Computed values

Q: What does PET-OMat-S (machine-learned potential) give for LaAlGe in I41md?
A: The unit-cell volume (12 atoms) is 284.0 Å³.

Q: What does rigid-ion Morse (force field) give for LiAlO2 in P63/mmc?
A: The unit-cell volume (Z = 2) is 79.59 Å³ and the volume per atom is 9.949 Å³.

Task: estimate the DFT (PBEsol) result for Sc4Zr7Pb2B20 in P-6m2.
Answer: unit-cell volume 374.9 Å³, number of formula units Z 1 and volume per atom 11.36 Å³

Task: estimate the DFT (r2SCAN) result for TlBiS2 in R3m.
Answer: unit-cell volume (hexagonal axes, 12 atoms) 331.2 Å³

Task: estimate the PET-OMAD-S (machine-learned potential) result for WNbSi4 in Cmme.
Answer: unit-cell volume 333.1 Å³ and number of formula units Z 4

Q: What does DFT (r2SCAN) give for LaAuSn in F-43m?
A: The unit-cell volume is 337.8 Å³ and the number of formula units Z is 4.

Task: estimate the r2SCAN+D3(BJ) result for IrGe in Pnma.
Answer: unit-cell volume 123.3 Å³, number of formula units Z 4 and volume per atom 15.41 Å³

Task: estimate the PET-OMat-S (machine-learned potential) result for La4YZr3Bi2Sb2 in C2.
Answer: unit-cell volume (24 atoms) 709.3 Å³

Q: What does r2SCAN+U+rVV10 give for VF4 in C2/m?
A: The unit-cell volume (10 atoms) is 122.3 Å³.

Task: estimate the PET-OMat-S (machine-learned potential) result for CsRhS2 in R-3m.
Answer: unit-cell volume (hexagonal axes, Z = 3) 273.5 Å³

Q: What does r2SCAN+SOC give for Sr2CdBi2 in Cmc21?
A: The unit-cell volume (Z = 4) is 714.8 Å³.

Task: estimate the r2SCAN+rVV10 result for rhombohedral SnTe.
Answer: unit-cell volume (hexagonal axes, 6 atoms) 191.6 Å³ and volume per atom 31.93 Å³

Task: estimate the SCAN result for ThAs in Fm-3m.
Answer: unit-cell volume (Z = 4) 215.0 Å³

Task: estimate the DFT (PBEsol) result for RuCu8 in I4/mmm.
Answer: unit-cell volume (Z = 2) 208.6 Å³ and volume per atom 11.59 Å³

Task: estimate the DFT (r2SCAN) result for CaPdZn in Pnma.
Answer: unit-cell volume 239.3 Å³ and number of formula units Z 4

Q: What does BEEF-vdW give for InAlPAs in Pmm2?
A: The unit-cell volume is 100.2 Å³ and the number of formula units Z is 1.

Q: What does PET-MAD-S 1.6 (machine-learned potential) give for CsKY2Cd2N4 in I-42m?
A: The unit-cell volume is 478.1 Å³ and the number of atoms in the cell is 20.

Task: estimate the DFT (LDA) result for AgTlSSe in I212121.
Answer: unit-cell volume (Z = 4) 415.9 Å³ and volume per atom 25.99 Å³

Task: estimate the r2SCAN+rVV10 result for Cs3BAs2 in C2/c.
Answer: unit-cell volume (24 atoms) 919.4 Å³

Task: estimate the PET-OMat-S+D3(BJ) (machine-learned potential) result for BeCu2Cl4 in I-42m.
Answer: unit-cell volume 271.0 Å³ and number of formula units Z 2

Q: What does DFT (LDA) give for NbS in I41md?
A: The unit-cell volume is 119.2 Å³ and the number of formula units Z is 4.

Task: estimate the rev-vdW-DF2 result for H2O in I41/amd.
Answer: unit-cell volume 147.1 Å³ and number of atoms in the cell 24

Q: What does r2SCAN+rVV10 give for Sr2GaSiP in P21/m?
A: The unit-cell volume (10 atoms) is 277.8 Å³ and the volume per atom is 27.78 Å³.

Q: What does DFT (r2SCAN) give for scacchite (MnCl2) in R-3m?
A: The unit-cell volume (hexagonal axes, 9 atoms) is 214.3 Å³.